| compound | symmetry | functional | result |
|---|---|---|---|
| rhombohedral Cu2Au4ZnIn | R-3m | r²SCAN | 5s-projected electron count per In site in the occupied bands 1.3; occupied In 5s band center relative to the Fermi level -6.59 eV; 5p-projected electron count per In site in the occupied bands 2.7; occupied In 5p band center relative to the Fermi level -4.09 eV |
| Al5C3N(0001) (P6_3/mmc) grown on nickel oxide (100) (Fm-3m) | - | r²SCAN+rVV10 | work of separation 1.83 J m⁻²; shortest distance across the interface 1.96 Å; interfacial dipole 0.213 eV |